1. rhombohedral VMgI<sub>4</sub> (R-3m): PET-OMat-S+D3(BJ) (machine-learned potential) volume of the unit cell (hexagonal axes) 579.2 Å³, number of formula units Z 3, volume per atom 32.18 Å³
2. monoclinic GaScY<sub>6</sub>N<sub>8</sub> (P2/m): r²SCAN cell volume V 218.3 Å³, number of formula units Z 1, volume per atom 13.65 Å³
3. defect stannite In<sub>2</sub>HgTe<sub>4</sub>: r²SCAN+rVV10 cell volume 489.4 Å³, number of atoms in the cell 14
4. monoclinic AgBSe<sub>2</sub> (C2/c): r²SCAN unit cell volume 305.4 Å³, number of formula units Z 4